{"compound": "Cs4Au7Sn2", "space_group": "R-3m", "method": "r2SCAN", "formation energy from the elements [eV/atom]": -0.4}
{"compound": "K3CdB5O10", "space_group": "P21/c", "method": "HSE06", "remark": "it relaxed far from the starting structure", "formation energy from the elements [eV/atom]": -2.3}